Calculated properties

* rhombohedral GeTe (112̄0) with a TiN (100) overlayer: r²SCAN+rVV10 with HSE06 band edges (remark: this method failed a lab check: a barrier's change between two metals on one substrate) electron barrier 0.260 eV
* CTa₃V₃ (#227): DFT (r2SCAN) states at the Fermi level 0.85 per eV per atom
* GeLi₄Pd₄ (#139): DFT (r2SCAN) density 7.080 g/cm³, mean distance to the nearest neighbour 2.514 Å, lattice constant a 7.760 Å, lattice constant c 4.098 Å, mean distance from the Li site to its 12 nearest neighbours 2.678 Å
* Cu2AlS3 (Cc): DFT (r2SCAN) mean Bader charge (Cu) 0.61 e, mean Bader charge (Al) 2.33 e, mean Bader charge (S) -1.18 e
* AlCaGaS₄ (#63): r²SCAN+rVV10 (remark: doubtful) hole mass (harmonic mean over directions) 1.341 m_e
* ordered K₁.₇₅Li₀.₂₅Pb₂O₃ (#146): hybrid DFT (HSE06) theoretical least direct gap 2.64 eV
* Ag₃Ga₂Zn₃ (#12): DFT (r2SCAN) elastic constant (C11) 156 GPa, elastic constant (C12) 69.7 GPa, elastic constant (C13) 55.2 GPa, elastic constant (C22) 78.9 GPa, elastic constant (C23) 88.8 GPa, elastic constant (C33) 138 GPa
* B₂CoFeY (#119): DFT (r2SCAN) electrons per atom (filled shells, B 2p) 2.6, band centre from the Fermi level (filled shells, B 2p) -3.31 eV